- Ti₃Re₂₃Si₃ in Cm: r²SCAN unit cell volume 854.3 Å³, number of atoms in the cell 58, volume per atom 14.73 Å³
- In₃GaS₄ in P1: GGA-PBE unit cell volume 214.1 Å³, number of formula units Z 1, volume per atom 26.76 Å³
- LaIr2Ga2 in I4/mmm: r²SCAN unit cell volume (10 atoms) 188.3 Å³
- TiZrTaNbS8 in P2/m: PBE+D3(BJ) unit cell volume 228.3 Å³, number of formula units Z 1
- γ-titanium monoaluminide in P4/mmm: LDA unit cell volume 30.55 Å³, number of atoms in the cell 2, volume per atom 15.27 Å³
- Na₂BiIO₆ in Fm3̄m: LDA unit cell volume (Z = 4) 580.6 Å³
- V₃In in P4/mmm: rev-vdW-DF2 unit cell volume (4 atoms) 60.55 Å³
- PtSe2Cl6 in P-1: rVV10 unit cell volume (9 atoms) 239.9 Å³
- LiV₄O₈ in P1: r²SCAN+U unit cell volume (Z = 1) 122.7 Å³, volume per atom 9.440 Å³
- MgNiHg₄ in Cmmm: r²SCAN unit cell volume 488.2 Å³, number of formula units Z 4
- scheelite-type potassium tetraoxotechnetate(VII): r²SCAN unit cell volume 403.9 Å³, number of atoms in the cell 24, volume per atom 16.83 Å³
- CdZnS₂ in P3m1: PET-OMAD-S (machine-learned potential) unit cell volume 87.59 Å³, number of formula units Z 1
- ZrTiMnPd in P4mm: r²SCAN unit cell volume (Z = 1) 62.90 Å³, volume per atom 15.72 Å³
- NiRu2Rh2 in C2/c: r²SCAN unit cell volume 261.2 Å³, number of formula units Z 4
- HgZn7S6Te2 in P3m1: GGA-PBEsol unit cell volume 353.2 Å³, number of formula units Z 1
- Y2CaSe4 in Fd-3m: GGA-PBEsol unit cell volume (56 atoms) 1669 Å³
- Rb₂AuCl in P4/mmm: HSE unit cell volume (Z = 1) 136.3 Å³
- clausthalite (lead monoselenide): GFN1-xTB (tight binding) unit cell volume (Z = 4) 208.0 Å³
- BaIrP in P2₁3: r²SCAN unit cell volume (Z = 4) 274.7 Å³
- GaTeH in P1̄: rVV10 unit cell volume 152.7 Å³, number of formula units Z 2, volume per atom 25.45 Å³
- Ho₂CdTe₄ in Fd3̄m: r²SCAN unit cell volume 1971 Å³, number of atoms in the cell 56
- KSnBr₃ (potassium tin tribromide) in R3̄: r²SCAN+rVV10 unit cell volume (hexagonal axes, Z = 6) 1137 Å³
- Ni₃GaAl₂ in P6/mmm: r²SCAN unit cell volume (6 atoms) 82.98 Å³, volume per atom 13.83 Å³
- Ti₂VMoSe₈ in Pmm2: r²SCAN+rVV10 unit cell volume (Z = 1) 257.0 Å³, volume per atom 21.41 Å³